First-principles data

- Cu2MnIn [Fm-3m]: r2SCAN vibrational Helmholtz free energy at 50 K 25 meV per atom, vibrational Helmholtz free energy at 100 K 20 meV per atom, vibrational Helmholtz free energy at 200 K -3 meV per atom, vibrational Helmholtz free energy at 298 K -37 meV per atom, vibrational Helmholtz free energy at 600 K -186 meV per atom, vibrational Helmholtz free energy at 1000 K -443 meV per atom
- VMo₃ [Fm3̄m]: r2SCAN vibrational Helmholtz free energy at 50 K 40 meV per atom, vibrational Helmholtz free energy at 100 K 38 meV per atom, vibrational Helmholtz free energy at 200 K 25 meV per atom, vibrational Helmholtz free energy at 298 K 3 meV per atom, vibrational Helmholtz free energy at 600 K -108 meV per atom, vibrational Helmholtz free energy at 1000 K -314 meV per atom